First-principles data

Within r²SCAN+rVV10, a-Si64N36 (2.550 g/cm3) (remark: a learned potential made the glass) is found to have a harmonic lattice specific heat C_V at 100 K of 0.222 kJ/(kg K), a harmonic lattice specific heat C_V at 150 K of 0.386 kJ/(kg K), a harmonic lattice specific heat C_V at 200 K of 0.522 kJ/(kg K), a harmonic lattice specific heat C_V at 250 K of 0.630 kJ/(kg K), a harmonic lattice specific heat C_V at 300 K of 0.715 kJ/(kg K) and a harmonic lattice specific heat C_V at 400 K of 0.833 kJ/(kg K).
Within r²SCAN+rVV10, a-Si0.79B0.13Mg0.08O0.587N0.845 (remark: a learned potential made the glass) is found to have a harmonic lattice specific heat C_V at 100 K of 0.203 kJ/(kg K), a harmonic lattice specific heat C_V at 150 K of 0.359 kJ/(kg K), a harmonic lattice specific heat C_V at 200 K of 0.501 kJ/(kg K), a harmonic lattice specific heat C_V at 250 K of 0.625 kJ/(kg K), a harmonic lattice specific heat C_V at 300 K of 0.730 kJ/(kg K) and a harmonic lattice specific heat C_V at 400 K of 0.889 kJ/(kg K).
Within r²SCAN+rVV10, a-(SiO2)0.437(HfO2)0.414(La2O3)0.149 (remark: a learned potential made the glass) is found to have a harmonic lattice specific heat C_V at 500 K of 0.437 kJ/(kg K) and a harmonic lattice specific heat C_V at 600 K of 0.455 kJ/(kg K).
Within r²SCAN+rVV10, amorphous Ge32S38Te18Se12 (remark: a learned potential made the glass) is found to have a harmonic lattice specific heat C_V at 500 K of 0.355 kJ/(kg K) and a harmonic lattice specific heat C_V at 600 K of 0.359 kJ/(kg K).
amorphous Co63Ti14Ta12B11 alloy (at.%) was studied in DFT (r2SCAN) (remark: a learned potential made the glass), where its harmonic lattice specific heat C_V at 100 K equals 0.192 kJ/(kg K), its harmonic lattice specific heat C_V at 150 K equals 0.260 kJ/(kg K), its harmonic lattice specific heat C_V at 200 K equals 0.298 kJ/(kg K), its harmonic lattice specific heat C_V at 250 K equals 0.320 kJ/(kg K), its harmonic lattice specific heat C_V at 300 K equals 0.334 kJ/(kg K) and its harmonic lattice specific heat C_V at 400 K equals 0.350 kJ/(kg K).
a-Te50Si25S25 was studied in r²SCAN+rVV10 (remark: a learned potential made the glass), where its harmonic lattice specific heat C_V at 500 K equals 0.303 kJ/(kg K) and its harmonic lattice specific heat C_V at 600 K equals 0.307 kJ/(kg K).
Within r²SCAN+rVV10, a-Si38Se62 (at.%) (remark: a learned potential made the glass) is found to have a harmonic lattice specific heat C_V at 500 K of 0.398 kJ/(kg K) and a harmonic lattice specific heat C_V at 600 K of 0.404 kJ/(kg K).
amorphous Ge28Sb19Te28Se25 was studied in r²SCAN+rVV10 (remark: a learned potential made the glass), where its harmonic lattice specific heat C_V at 100 K equals 0.194 kJ/(kg K), its harmonic lattice specific heat C_V at 150 K equals 0.222 kJ/(kg K), its harmonic lattice specific heat C_V at 200 K equals 0.234 kJ/(kg K), its harmonic lattice specific heat C_V at 250 K equals 0.240 kJ/(kg K), its harmonic lattice specific heat C_V at 300 K equals 0.244 kJ/(kg K) and its harmonic lattice specific heat C_V at 400 K equals 0.247 kJ/(kg K).
a-(Al2O3)0.515(MgO)0.485 was studied in r²SCAN+rVV10 (remark: a learned potential made the glass), where its harmonic lattice specific heat C_V at 500 K equals 1.04 kJ/(kg K) and its harmonic lattice specific heat C_V at 600 K equals 1.09 kJ/(kg K).
Within r²SCAN+rVV10, a-(TiO2)0.61(SiO2)0.39 (remark: a learned potential made the glass) is found to have a harmonic lattice specific heat C_V at 100 K of 0.256 kJ/(kg K), a harmonic lattice specific heat C_V at 150 K of 0.403 kJ/(kg K), a harmonic lattice specific heat C_V at 200 K of 0.523 kJ/(kg K), a harmonic lattice specific heat C_V at 250 K of 0.618 kJ/(kg K), a harmonic lattice specific heat C_V at 300 K of 0.694 kJ/(kg K) and a harmonic lattice specific heat C_V at 400 K of 0.800 kJ/(kg K).
amorphous 5Li2O·95GeO2 was studied in r²SCAN+rVV10 (remark: a learned potential made the glass; the cells have voids), where its harmonic lattice specific heat C_V at 100 K equals 0.228 kJ/(kg K), its harmonic lattice specific heat C_V at 150 K equals 0.330 kJ/(kg K), its harmonic lattice specific heat C_V at 200 K equals 0.409 kJ/(kg K), its harmonic lattice specific heat C_V at 250 K equals 0.472 kJ/(kg K), its harmonic lattice specific heat C_V at 300 K equals 0.522 kJ/(kg K) and its harmonic lattice specific heat C_V at 400 K equals 0.592 kJ/(kg K).
Within r²SCAN+rVV10, a-Ge49Sb15S36 (at.%) (remark: a learned potential made the glass) is found to have a harmonic lattice specific heat C_V at 100 K of 0.235 kJ/(kg K), a harmonic lattice specific heat C_V at 150 K of 0.294 kJ/(kg K), a harmonic lattice specific heat C_V at 200 K of 0.325 kJ/(kg K), a harmonic lattice specific heat C_V at 250 K of 0.343 kJ/(kg K), a harmonic lattice specific heat C_V at 300 K of 0.354 kJ/(kg K) and a harmonic lattice specific heat C_V at 400 K of 0.365 kJ/(kg K).
a-Ge38As23Te39 (at.%) was studied in r²SCAN+rVV10 (remark: a learned potential made the glass), where its harmonic lattice specific heat C_V at 100 K equals 0.195 kJ/(kg K), its harmonic lattice specific heat C_V at 150 K equals 0.227 kJ/(kg K), its harmonic lattice specific heat C_V at 200 K equals 0.241 kJ/(kg K), its harmonic lattice specific heat C_V at 250 K equals 0.249 kJ/(kg K), its harmonic lattice specific heat C_V at 300 K equals 0.253 kJ/(kg K) and its harmonic lattice specific heat C_V at 400 K equals 0.258 kJ/(kg K).
a-As43Se17S40 (at.%) was studied in r²SCAN+rVV10 (remark: a learned potential made the glass), where its harmonic lattice specific heat C_V at 500 K equals 0.413 kJ/(kg K) and its harmonic lattice specific heat C_V at 600 K equals 0.417 kJ/(kg K).
a-SnO2–In2O3–Ga2O3 (77.3 mol% SnO2, 17.8 mol% In2O3, 4.9 mol% Ga2O3) was studied in r²SCAN+rVV10 (remark: a learned potential made the glass), where its harmonic lattice specific heat C_V at 500 K equals 0.440 kJ/(kg K) and its harmonic lattice specific heat C_V at 600 K equals 0.455 kJ/(kg K).
Within r²SCAN+rVV10, a-(Ta2O5)0.587(GeO2)0.27(TiO2)0.143 (remark: a learned potential made the glass) is found to have a harmonic lattice specific heat C_V at 100 K of 0.141 kJ/(kg K), a harmonic lattice specific heat C_V at 150 K of 0.207 kJ/(kg K), a harmonic lattice specific heat C_V at 200 K of 0.257 kJ/(kg K), a harmonic lattice specific heat C_V at 250 K of 0.296 kJ/(kg K), a harmonic lattice specific heat C_V at 300 K of 0.326 kJ/(kg K) and a harmonic lattice specific heat C_V at 400 K of 0.366 kJ/(kg K).
amorphous Fe62B16Co12Si10 was studied in DFT (r2SCAN) (remark: a learned potential made the glass), where its harmonic lattice specific heat C_V at 100 K equals 0.235 kJ/(kg K), its harmonic lattice specific heat C_V at 150 K equals 0.337 kJ/(kg K), its harmonic lattice specific heat C_V at 200 K equals 0.398 kJ/(kg K), its harmonic lattice specific heat C_V at 250 K equals 0.437 kJ/(kg K), its harmonic lattice specific heat C_V at 300 K equals 0.463 kJ/(kg K) and its harmonic lattice specific heat C_V at 400 K equals 0.492 kJ/(kg K).
amorphous In66Sn20Mg14 oxide was studied in r²SCAN+rVV10 (remark: a learned potential made the glass), where its harmonic lattice specific heat C_V at 100 K equals 0.167 kJ/(kg K), its harmonic lattice specific heat C_V at 150 K equals 0.247 kJ/(kg K), its harmonic lattice specific heat C_V at 200 K equals 0.310 kJ/(kg K), its harmonic lattice specific heat C_V at 250 K equals 0.355 kJ/(kg K), its harmonic lattice specific heat C_V at 300 K equals 0.387 kJ/(kg K) and its harmonic lattice specific heat C_V at 400 K equals 0.427 kJ/(kg K).
Within r²SCAN+rVV10, a-ZnO–SnO2–In2O3 (43.4 mol% ZnO, 42.3 mol% SnO2, 14.3 mol% In2O3) (remark: a learned potential made the glass) is found to have a harmonic lattice specific heat C_V at 100 K of 0.180 kJ/(kg K), a harmonic lattice specific heat C_V at 150 K of 0.261 kJ/(kg K), a harmonic lattice specific heat C_V at 200 K of 0.323 kJ/(kg K), a harmonic lattice specific heat C_V at 250 K of 0.368 kJ/(kg K), a harmonic lattice specific heat C_V at 300 K of 0.401 kJ/(kg K) and a harmonic lattice specific heat C_V at 400 K of 0.442 kJ/(kg K).
a-(Al2O3)0.49(P2O5)0.3(B2O3)0.21 was studied in r²SCAN+rVV10 (remark: a learned potential made the glass), where its harmonic lattice specific heat C_V at 100 K equals 0.270 kJ/(kg K), its harmonic lattice specific heat C_V at 150 K equals 0.426 kJ/(kg K), its harmonic lattice specific heat C_V at 200 K equals 0.562 kJ/(kg K), its harmonic lattice specific heat C_V at 250 K equals 0.676 kJ/(kg K), its harmonic lattice specific heat C_V at 300 K equals 0.772 kJ/(kg K) and its harmonic lattice specific heat C_V at 400 K equals 0.916 kJ/(kg K).
Within r²SCAN+rVV10, a-C76H13Si11 (2.675 g/cm3) (remark: a learned potential made the glass) is found to have a harmonic lattice specific heat C_V at 100 K of 0.132 kJ/(kg K), a harmonic lattice specific heat C_V at 150 K of 0.280 kJ/(kg K), a harmonic lattice specific heat C_V at 200 K of 0.442 kJ/(kg K), a harmonic lattice specific heat C_V at 250 K of 0.603 kJ/(kg K), a harmonic lattice specific heat C_V at 300 K of 0.755 kJ/(kg K) and a harmonic lattice specific heat C_V at 400 K of 1.02 kJ/(kg K).
a-Si0.62Ca0.26B0.12O0.823N0.572 was studied in r²SCAN+rVV10 (remark: a learned potential made the glass), where its harmonic lattice specific heat C_V at 100 K equals 0.250 kJ/(kg K), its harmonic lattice specific heat C_V at 150 K equals 0.401 kJ/(kg K), its harmonic lattice specific heat C_V at 200 K equals 0.529 kJ/(kg K), its harmonic lattice specific heat C_V at 250 K equals 0.635 kJ/(kg K), its harmonic lattice specific heat C_V at 300 K equals 0.724 kJ/(kg K) and its harmonic lattice specific heat C_V at 400 K equals 0.856 kJ/(kg K).
Within r²SCAN+rVV10, amorphous Hf53Ti47 oxide (remark: a learned potential made the glass) is found to have a harmonic lattice specific heat C_V at 500 K of 0.444 kJ/(kg K) and a harmonic lattice specific heat C_V at 600 K of 0.460 kJ/(kg K).
a-Ga6Ge25Sb14Se55 (at.%) was studied in r²SCAN+rVV10 (remark: a learned potential made the glass), where its harmonic lattice specific heat C_V at 500 K equals 0.296 kJ/(kg K) and its harmonic lattice specific heat C_V at 600 K equals 0.298 kJ/(kg K).
a-(SiO2)0.674(CaO)0.221(La2O3)0.105 was studied in r²SCAN+rVV10 (remark: a learned potential made the glass), where its harmonic lattice specific heat C_V at 500 K equals 0.713 kJ/(kg K) and its harmonic lattice specific heat C_V at 600 K equals 0.750 kJ/(kg K).
Within r²SCAN+rVV10, a-Si0.59Al0.25La0.16O1.154N0.427 (remark: a learned potential made the glass) is found to have a harmonic lattice specific heat C_V at 500 K of 0.746 kJ/(kg K) and a harmonic lattice specific heat C_V at 600 K of 0.790 kJ/(kg K).
a-Ga5Ge18Te77 (at.%) was studied in r²SCAN+rVV10 (remark: a learned potential made the glass), where its harmonic lattice specific heat C_V at 100 K equals 0.175 kJ/(kg K), its harmonic lattice specific heat C_V at 150 K equals 0.195 kJ/(kg K), its harmonic lattice specific heat C_V at 200 K equals 0.204 kJ/(kg K), its harmonic lattice specific heat C_V at 250 K equals 0.209 kJ/(kg K), its harmonic lattice specific heat C_V at 300 K equals 0.211 kJ/(kg K) and its harmonic lattice specific heat C_V at 400 K equals 0.214 kJ/(kg K).
amorphous Zr63Ta37 alloy (at.%) was studied in DFT (r2SCAN) (remark: a learned potential made the glass; some cells are partly ordered), where its harmonic lattice specific heat C_V at 100 K equals 0.153 kJ/(kg K), its harmonic lattice specific heat C_V at 150 K equals 0.176 kJ/(kg K), its harmonic lattice specific heat C_V at 200 K equals 0.186 kJ/(kg K), its harmonic lattice specific heat C_V at 250 K equals 0.191 kJ/(kg K), its harmonic lattice specific heat C_V at 300 K equals 0.194 kJ/(kg K) and its harmonic lattice specific heat C_V at 400 K equals 0.197 kJ/(kg K).
Within DFT (r2SCAN), amorphous Cu64La23Ti13 (remark: a learned potential made the glass) is found to have a harmonic lattice specific heat C_V at 100 K of 0.233 kJ/(kg K), a harmonic lattice specific heat C_V at 150 K of 0.273 kJ/(kg K), a harmonic lattice specific heat C_V at 200 K of 0.290 kJ/(kg K), a harmonic lattice specific heat C_V at 250 K of 0.299 kJ/(kg K), a harmonic lattice specific heat C_V at 300 K of 0.304 kJ/(kg K) and a harmonic lattice specific heat C_V at 400 K of 0.309 kJ/(kg K).
a-In2O3–Ga2O3 (67 mol% In2O3, 33 mol% Ga2O3) was studied in r²SCAN+rVV10 (remark: a learned potential made the glass), where its harmonic lattice specific heat C_V at 100 K equals 0.176 kJ/(kg K), its harmonic lattice specific heat C_V at 150 K equals 0.255 kJ/(kg K), its harmonic lattice specific heat C_V at 200 K equals 0.315 kJ/(kg K), its harmonic lattice specific heat C_V at 250 K equals 0.360 kJ/(kg K), its harmonic lattice specific heat C_V at 300 K equals 0.392 kJ/(kg K) and its harmonic lattice specific heat C_V at 400 K equals 0.432 kJ/(kg K).
Within r²SCAN+rVV10, a-Si0.93Al0.07O1.087N0.585 (remark: a learned potential made the glass) is found to have a harmonic lattice specific heat C_V at 100 K of 0.218 kJ/(kg K), a harmonic lattice specific heat C_V at 150 K of 0.372 kJ/(kg K), a harmonic lattice specific heat C_V at 200 K of 0.507 kJ/(kg K), a harmonic lattice specific heat C_V at 250 K of 0.622 kJ/(kg K), a harmonic lattice specific heat C_V at 300 K of 0.720 kJ/(kg K) and a harmonic lattice specific heat C_V at 400 K of 0.868 kJ/(kg K).
Within r²SCAN+rVV10, amorphous Si46Al31Mg23 oxide (remark: a learned potential made the glass) is found to have a harmonic lattice specific heat C_V at 100 K of 0.264 kJ/(kg K), a harmonic lattice specific heat C_V at 150 K of 0.432 kJ/(kg K), a harmonic lattice specific heat C_V at 200 K of 0.574 kJ/(kg K), a harmonic lattice specific heat C_V at 250 K of 0.689 kJ/(kg K), a harmonic lattice specific heat C_V at 300 K of 0.783 kJ/(kg K) and a harmonic lattice specific heat C_V at 400 K of 0.919 kJ/(kg K).